NiPtSi2 (No. 11) by r2SCAN meta-GGA => unit cell volume (8 atoms) 108.2 Å³
YMgInS4 (No. 91) by r2SCAN+rVV10 => unit cell volume (Z = 4) 654.4 Å³
Ho5Si3C (No. 193) by r2SCAN meta-GGA => unit cell volume (18 atoms) 388.6 Å³
LaBi2Sb2 (No. 63) by GGA-PBEsol => unit cell volume (Z = 4) 582.4 Å³
1T-tantalum ditelluride (No. 164) by rVV10 => unit cell volume (3 atoms) 84.59 Å³
CsCl-type CaHg (Pm-3m) by SevenNet-l3i5 (machine-learned potential) => unit cell volume 55.24 Å³, number of formula units Z 1
BiV4O8(AsO4)3 (P-4) by r2SCAN+rVV10 => unit cell volume (28 atoms) 328.2 Å³
HfTa3WC5 (No. 107) by PET-OMat-S (machine-learned potential) => unit cell volume 226.0 Å³, number of formula units Z 2
zinc-blende GaSb (F-43m) by GGA-PBEsol => unit cell volume (8 atoms) 235.6 Å³
YLiO2 (P63/mmc) by r2SCAN meta-GGA => unit cell volume 120.2 Å³, number of formula units Z 2
BaPtGa (P213) by GGA-PBEsol => unit cell volume 315.8 Å³, number of atoms in the cell 12, volume per atom 26.32 Å³
Al3(PO4)2F3·7H2O (P-1) by r2SCAN+rVV10 => unit cell volume (74 atoms) 626.0 Å³
IrPTe (P213) by SOGGA11 => unit cell volume 220.2 Å³, number of formula units Z 4
Ir2BeSi (No. 123) by r2SCAN meta-GGA => unit cell volume 47.52 Å³, number of atoms in the cell 4, volume per atom 11.88 Å³
Hg6S2Te3Se (No. 8) by Stillinger-Weber (force field) => unit cell volume (24 atoms) 710.5 Å³
TiSiC2 (P63mc) by MACE-MPA-0 (machine-learned potential) => unit cell volume (Z = 2) 92.50 Å³, volume per atom 11.56 Å³
Rh10TiGe5 (Pm) by GGA-PBEsol => unit cell volume (Z = 1) 221.0 Å³
sodium hexafluoroantimonate (NaSbF6) (No. 225) by r2SCAN+SOC => unit cell volume 564.4 Å³, number of atoms in the cell 32
Cd4S3Se (P3m1) by LDA+U => unit cell volume 198.1 Å³, number of atoms in the cell 8, volume per atom 24.76 Å³
Ni2Ga2Al (P-3m1) by HSE12s => unit cell volume (Z = 1) 67.24 Å³
Y3Li2Ag (No. 123) by HSE06 hybrid DFT => unit cell volume (6 atoms) 151.9 Å³
LiGaSeS (No. 24) by AM05 => unit cell volume (16 atoms) 345.4 Å³, volume per atom 21.59 Å³
wurtzite SiGe by GFN1-xTB (tight binding) => unit cell volume 92.63 Å³, number of formula units Z 2
HfGeO4 (I41/a) by GGA-PBEsol => unit cell volume 244.8 Å³, number of formula units Z 4, volume per atom 10.20 Å³